| formula | symmetry | system | functional | remark | result |
|---|---|---|---|---|---|
| Y₅W₂C₇ | Cmmm | - | r2SCAN | - | B0 157 GPa |
| CuAlSe₂(110) [I-42d] on top of CuAlS₂(101) [I-42d] | - | - | r2SCAN+rVV10 with HSE06 band edges | - | valence band offset Ev(film) − Ev(substrate) 0.0314 eV; conduction band offset Ec(film) − Ec(substrate) -0.794 eV |
| LaRh2Al5 | Immm | - | r2SCAN | - | net magnetization 0.00 μB/atom |
| ordered Hg₀.₅Cd₀.₅S | Pna2₁ | sulfur-on-cadmium antisite (S_{Cd}) | r2SCAN+rVV10 with HSE06 band edges | further charges may be stable | number of singly occupied orbitals in the +2 charge state 0.00; number of singly occupied orbitals in the +1 charge state 1; number of singly occupied orbitals in the 0 charge state 0.00 |
| Y₃Mg₃Ir₂Ag | P-62m | - | r2SCAN | - | yttrium electric field gradient (Vzz) 5.33 ×10²¹ V/m²; asymmetry parameter of the electric field gradient at Y 0.51; magnesium electric field gradient (Vzz) -0.53 ×10²¹ V/m²; asymmetry parameter of the electric field gradient at Mg 0.84; magnitude of the Mg quadrupole coupling constant 2.53 MHz; highest nuclear quadrupole resonance frequency of magnesium 0.686 MHz |
| CsCdIBr₂ | P2₁/m | - | HSE06 | - | calculated min. direct gap 4.00 eV; calculated band gap including spin-orbit coupling 3.71 eV; calculated min. direct gap (incl. SOC) 3.71 eV |
| Zr3Ni5 | P4/mmm | - | r2SCAN | - | zirconium 4d density of states at the Fermi energy per eV per zirconium atom 0.58; nickel 3d density of states at the Fermi energy per eV per nickel atom 0.35 |
| YAt₃ | C2/m | - | r2SCAN+rVV10 | - | energy above hull (E_hull) 0.0 meV per atom; density 6.57 g/cm³; formation energy with SOC -1.180 eV atom⁻¹ |
| Mg3P2 | Ia-3 | - | r2SCAN+rVV10 | - | four-phonon scattering fraction for heat-carrying modes at room temperature from the Boltzmann transport equation with r2SCAN 3.9 % |
| BeCd₃ZnTe₅ | R3m | - | PBEsol | - | ΘD (elastic) 186.7 K |
| Na2BSO4F3 | P-1 | at 300 K | r2SCAN | - | median mean free path Λ of thermal energy carriers 5.0 nm; median group speed of heat-conducting phonon modes 2.3 km s⁻¹; median τ of heat-carrying phonons 2.0 ps |
| BiITe/HgI₂ heterobilayer | - | - | r2SCAN+rVV10 with HSE06 band edges | this method failed a lab check: barrier for holes | valence band offset Ev(bottom layer) − Ev(top layer) -0.648 eV |
| Ge₂H₆O₂S | Cmcm | - | r2SCAN+D3(BJ) | - | mh* (harmonic average over directions) 1.444 mₑ |
| AuCrF₃ | P4/nmm | - | r2SCAN+U | - | mean atomic volume 13.8 Å3/atom |
| RuSbP | Pmn2₁ | - | r2SCAN | - | density of states effective mass for electrons 1.5 mₑ; effective DOS Nc (T = 300 K) 4.7e+19 cm⁻³; CB1–CB2 separation 0.40 eV; hole eff. mass 0.90 mₑ; valence-band density-of-states effective mass 2.1 mₑ; VB effective density of states at room temperature 7.5e+19 cm⁻³ |
| NaTaO₂ | P6₃/mmc | temperature: 300 | Boltzmann equation in PET-MAD, on a structure that the potential relaxed and DFT didn't | - | average lattice thermal conductivity at room temperature from the Boltzmann transport equation with a machine-learned potential 45.28 W/m-K; lattice thermal conductivity along the most conductive direction at room temperature from the Boltzmann transport equation with a machine-learned potential 63.65 W/m-K; smallest eigenvalue of κ_lat (ML potential, phonon BTE, T = 300 K) 8.55 W/m-K; κL anisotropy (max/min) at room temperature from the phonon BTE with an ML potential 7.44; isotropic average of κl at room temperature in the absence of isotopic disorder (MLFF-based Boltzmann transport calculation) 45.30 W/m-K; average phonon linewidth-to-frequency ratio at room temperature from the Boltzmann transport equation with a machine-learned interatomic potential 0.80 % |
| ZnInGeAs₃ | Cm | - | HSE06+SOC | - | undoped Seebeck coefficient at room temperature -274 μV/K; undoped Seebeck coefficient at 600 K -160 μV/K; undoped Seebeck coefficient at 900 K -125 μV/K |
| KGaP2S7 | C2 | - | r2SCAN | - | mean atomic volume 24.3 Å3/atom |
| NiCu6Au12 | R-3 | - | r2SCAN | - | net magnetization 0.00 μB/atom |
| Nb₂Ir₂In | P4/mbm | - | PBEsol+DMFT | - | maximum long-time d-shell magnetic moment in the paramagnetic phase 0.081 μ_B; instantaneous d-shell moment (maximum over sites) 1.720 μ_B; mass enhancement m*/m 1.069 |
| SrGe(PO4)2 | C2/c | at 300 K | r2SCAN | - | median mean free path Λ of thermal energy carriers 21 nm; median group speed of heat-conducting phonon modes 3.1 km s⁻¹; median τ of heat-carrying phonons 6.3 ps |
| Fr₂TiTe₃ | Cmcm | - | r2SCAN+rVV10 | - | francium electric field gradient (Vzz) 12.7 ×10²¹ V/m²; asymmetry parameter of the electric field gradient at Fr 0.67; titanium electric field gradient (Vzz) -1.32 ×10²¹ V/m²; asymmetry parameter of the electric field gradient at Ti 0.70; magnitude of the Ti quadrupole coupling constant 7.88 MHz; highest nuclear quadrupole resonance frequency of titanium 1.60 MHz |
| Ag2CdSnBr6 | R3 | - | GW (G0W0 from r2SCAN) | - | calculated E_gap 3.34 eV |
| MgScTiS4 | Imma | - | r2SCAN | - | magnesium electric field gradient (Vzz) 0.20 ×10²¹ V/m²; asymmetry parameter of the electric field gradient at Mg 0.51; magnitude of the Mg quadrupole coupling constant 0.946 MHz; highest nuclear quadrupole resonance frequency of magnesium 0.271 MHz; scandium electric field gradient (Vzz) 0.48 ×10²¹ V/m²; asymmetry parameter of the electric field gradient at Sc 0.34 |